Calculated properties

Zr6CN4O [C2], +3% biaxial strain in the (001) plane by r2SCAN meta-GGA -> maximum distance from C to its first-shell neighbors 2.318 Å, strain component in the direction normal to (001) -2.142 %